With r²SCAN, we obtain for K3ZnF6 [P-1] a softest optical mode frequency at q = 0 (negative if unstable) of 49.28 cm⁻¹.

Calculations on ordered Mg0.125Cd0.5Hg0.375Te [P3m1, #156] with GGA-PBEsol yield a softest optical mode frequency at q = 0 (negative if unstable) of 12.40 cm⁻¹, a directionally averaged lattice thermal conductivity κL at 300 K of 1.625 W/(m·K), a κ_lat ⊥ c at 300 K of 1.765 W/(m·K), a lattice contribution to the c-axis thermal conductivity at 300 K of 1.343 W/(m·K) and a mean phonon thermal conductivity κph at 300 K, excluding phonon-isotope scattering of 1.636 W/(m·K).

Calculations on BiPO4 [Cmcm, #63] with GGA-PBEsol yield a softest optical mode frequency at q = 0 (negative if unstable) of 11.88 cm⁻¹, a directionally averaged lattice thermal conductivity κL at 300 K of 3.296 W/(m·K) and a mean phonon thermal conductivity κph at 300 K, excluding phonon-isotope scattering of 3.302 W/(m·K).

With MACE-MPA-0 (machine-learned potential), we obtain for TiNb2Co [Imm2, #44] (lattice parameters set to TiMo2Co values) a softest optical mode frequency at q = 0 (negative if unstable) of 128.9 cm⁻¹.

With r²SCAN, we obtain for Ba2CN2Br2 [C2/m, #12] (-1.5% biaxial strain parallel to (001), zero out-of-plane strain) a softest optical mode frequency at q = 0 (negative if unstable) of 61.37 cm⁻¹, a mean electronic dielectric constant ε∞ of 3.238 and a polarization-averaged long-wavelength refractive index of 1.800.

Calculations on Sc2TiRh3 [P4/mmm] with GGA-PBEsol yield a softest optical mode frequency at q = 0 (negative if unstable) of 88.98 cm⁻¹, an ab-plane electron-phonon resistivity at 300 K of 29.48 micro-ohm cm, a c-axis ρe-ph at 300 K of 18.69 micro-ohm cm, an electron-phonon coupling strength λ of 0.514 and a mean free path le of conduction electrons at 300 K of 5.685 nm.

Calculations on SiC [Cm, #8] (at a pressure of 3 GPa) with GGA-PBEsol yield a softest optical mode frequency at q = 0 (negative if unstable) of 230.2 cm⁻¹.

Calculations on chalcopyrite ZnGeP2 [I-42d, #122] with HSE06 yield a softest optical mode frequency at q = 0 (negative if unstable) of 100.1 cm⁻¹.

Calculations on LuSbBr6 [C2] with HSE06+D3 yield a softest optical mode frequency at q = 0 (negative if unstable) of 36.05 cm⁻¹.

Calculations on Bi2S2Te [C2/m, #12] (uniaxially strained by -0.75% along [100]) with rev-vdW-DF2 yield a softest optical mode frequency at q = 0 (negative if unstable) of 46.58 cm⁻¹.

With r²SCAN, we obtain for Sc5Y3N8 [P4mm, #99] a softest optical mode frequency at q = 0 (negative if unstable) of 59.89 cm⁻¹.

With r²SCAN, we obtain for Ga4Al2N3P3 [C222, #21] a softest optical mode frequency at q = 0 (negative if unstable) of 120.8 cm⁻¹.

With r²SCAN, we obtain for ordered Mg0.5Hg0.5Te [C2/m, #12] a softest optical mode frequency at q = 0 (negative if unstable) of -27.23 cm⁻¹.

With PET-MAD-S 1.6 (machine-learned potential), we obtain for ordered NbW0.5Mo0.5 [C2/m, #12] a softest optical mode frequency at q = 0 (negative if unstable) of 127.8 cm⁻¹.

Calculations on ilmenite CdSnO3 [R-3, #148] with r²SCAN yield a softest optical mode frequency at q = 0 (negative if unstable) of 108.7 cm⁻¹, a mean electronic dielectric constant ε∞ of 4.330 and a polarization-averaged long-wavelength refractive index of 2.081.

With r²SCAN, we obtain for Ag3AuTeSe [R3, #146] a softest optical mode frequency at q = 0 (negative if unstable) of 42.63 cm⁻¹.